crystal & space group & theory & result \\
\hline
BeSc2SiO6 & P21/c & DFT (r2SCAN) & cell volume V 171.4 Å³; number of atoms in the cell 20 \\
SnSSe & P63mc & PBE+D3(BJ) & cell volume V 145.1 Å³; number of atoms in the cell 6 \\
(NO2)7Pd(NO)(PF6)8 & Pm & HSE06+D3 & unit cell volume (Z = 1) 1001 Å³ \\
Hg3RhSe2F5 & Cm & DFT (r2SCAN) & volume of the conventional unit cell (22 atoms) 456.1 Å³ \\